Computed values

At the r2SCAN+rVV10 level, LiF·3H2O (P6322) shows a net moment of 0.00 μB/atom.

At the PBE level, AlTm2Si2 (No. 71) shows a shear modulus of 59.5 GPa and a Young's modulus of 147 GPa.